r2SCAN meta-GGA gives Sr6S5Se [C2/m] a unit-cell volume of 674.9 Å³, a number of atoms in the cell of 24 and a volume per atom of 28.12 Å³.
MEAM (force field) predicts that NiFe3Mn [#160] has a unit-cell volume (hexagonal axes) of 176.3 Å³, a number of formula units Z of 3 and a volume per atom of 11.76 Å³.
MACE-MPA-0+D3(BJ) (machine-learned potential) predicts that Al7InGa2P10 [Pm] has a unit-cell volume (20 atoms) of 414.4 Å³.
PBE+D3(BJ) predicts that VW3S2Se6 [#156] has a unit-cell volume of 228.4 Å³, a number of atoms in the cell of 12 and a volume per atom of 19.04 Å³.
SevenNet-0 (machine-learned potential) predicts that ZrHfSc4O10 [#38] has a unit-cell volume of 442.8 Å³, a number of formula units Z of 2 and a volume per atom of 13.84 Å³.
GFN1-xTB (tight binding) predicts that In3P2As [#44] has a unit-cell volume (Z = 2) of 324.2 Å³.
r²SCAN+D3(BJ) gives In2Si2TeS5 [#8] a unit-cell volume (20 atoms) of 470.2 Å³.
GFN1-xTB (tight binding) predicts that In2AlP3 [P3m1] has a unit-cell volume of 296.0 Å³ and a number of formula units Z of 2.